Calculations on Ca3PbSe4 [Pm-3m] with strained cells' levels (r2SCAN, without spin-orbit coupling) yield an electrons' deformation potential of 3.1 eV.

Calculations on the 119Sn Mössbauer parameters of Ba3Sn2Sb4 [C2/c] with r2SCAN+rVV10 yield an isomer shift against CaSnO3 or SnO2 (Sn) of 2.03 mm/s, a quadrupole splitting (Sn) of 0.69 mm/s, a field gradient Vzz (Sn) of -7.99 ×10²¹ V/m² and a field gradient's asymmetry (Sn) of 0.50.

With DFT (LDA), we obtain for ScGaAl2N4 [R3m] (+1.5% biaxial strain in the (0001) plane) a volume of 11.6 Å³ per atom.

Calculations on BaYCuTe3 [Cmcm] (at 300 K) with r2SCAN+rVV10 yield a frequency below which heat is carried (50%) of 36 cm-1 and a frequency below which heat is carried (90%) of 102 cm-1.

Calculations on HfNbSi [P4/nmm] with DFT-r2SCAN yield an interband ε2 (0.5 eV) of 38, an interband ε2 (0.75 eV) of 39, an interband ε2 (1 eV) of 34, an interband ε2 (1.25 eV) of 33, an interband ε2 (1.5 eV) of 27 and an interband ε2 (2 eV) of 20.

With DFT-HSE06, we obtain for YAgSe2 [P-421m] a theoretical least direct gap of 1.83 eV and a theoretical band gap with spin-orbit coupling of 1.83 eV.

With r2SCAN+U, we obtain for NiCo2Ti3(PO4)6 [R3] a distance to the next valence band of its spin of 0.00 eV and a distance to the valence top of the other spin of 0.11 eV.

Calculations on Sr3LaIn2 [Pmc2_1] with DFT-r2SCAN yield a hydrostatic bulk modulus of 24.3 GPa.

With DFT-r2SCAN, we obtain for ScNi4Sn6 [I-42m] a resistivity times mean free path along worst axis of 30.7 ×10⁻¹⁶ Ω m².

Calculations on a Ba atom occupying a Hf lattice site next to a Sn atom occupying a Hf lattice site in monoclinic HfO2 with DFT-r2SCAN yield a binding energy (positive if they attract) (Ba_Hf(-1) + Sn_Hf(0) → Ba_Hf–Sn_Hf(-1)) of 0.53 eV and a binding energy (positive if they attract) (Ba_Hf(-2) + Sn_Hf(0) → Ba_Hf–Sn_Hf(-2)) of 0.32 eV.

With PBE0, we obtain for an As atom occupying a Si lattice site next to a Si vacancy in α-quartz SiO2 [P3_221] (remark: As_Si–v_Si(-3) may not be converged; As_Si–v_Si(-5) can rearrange into a lower defect; the host may rearrange around As_Si–v_Si(-5); As_Si–v_Si(-5) may not be converged) a transition level above valence band (-3/-5) of 7.30 eV.

With DFT-r2SCAN, we obtain for Hf5NbMn6 [Immm] a net moment of 1.24 μB per atom.

With DFT-HSE06, we obtain for Pd5Ag3 [Amm2] a density of states within about 0.4 eV of the Fermi level of 0.591 states/eV per atom.

With DFT-r2SCAN, we obtain for Mg5AgZn4 [P4/mmm] an absorption of a small sphere in water (400 to 700 nm) of 7.5 μm²/μm³ and an absorption of a small sphere in water (700 to 1350 nm) of 1.3 μm²/μm³.

Calculations on Mg2NiCu [Fm-3m] with DFT-HSE06 yield a bulk modulus of 79 GPa.

With DFT-r2SCAN, we obtain for FePt3 [R-3m] a density of 18.13 g/cm³, a mean distance to the nearest neighbour of 2.652 Å, a lattice constant a of 2.751 Å, a lattice constant c of 26.88 Å and a mean distance from the Fe site to its 12 nearest neighbours of 2.685 Å. As measured, FePt3 (isoferroplatinum, Pm-3m) has a density of 18.42 g/cm³ (calculated from X-ray cell).